Calculated properties

ScCdInO4 in R3m was studied in r²SCAN, where its unit-cell volume (hexagonal axes, Z = 3) equals 288.2 Å³.
Within r²SCAN, NiRhSe4 in P2/m is found to have a unit-cell volume of 113.1 Å³, a number of formula units Z of 1 and a volume per atom of 18.85 Å³.
Within r2SCAN+rVV10, rhombohedral Bi₂CdMnO₆ in R3, No. 146 is found to have a unit-cell volume (hexagonal axes, Z = 3) of 390.6 Å³ and a volume per atom of 13.02 Å³.
tetragonal Zr₂TiAg in P4/mmm, No. 123 was studied in GGA-PBEsol, where its unit-cell volume equals 77.53 Å³ and its number of atoms in the cell equals 4.
Within GGA-PBEsol, CaPdIn6 in P4/mmm is found to have a unit-cell volume of 198.1 Å³ and a number of atoms in the cell of 8.
Within r²SCAN, orthorhombic Al₆Ge in Amm2, No. 38 is found to have a unit-cell volume (Z = 22) of 2644 Å³.
LaZn5 in F-43m was studied in r2SCAN+SOC, where its unit-cell volume equals 442.4 Å³, its number of formula units Z equals 4 and its volume per atom equals 18.43 Å³.
Within HSE06, orthorhombic YCoAl₂ in Cmcm, No. 63 is found to have a unit-cell volume of 279.6 Å³, a number of atoms in the cell of 16 and a volume per atom of 17.48 Å³.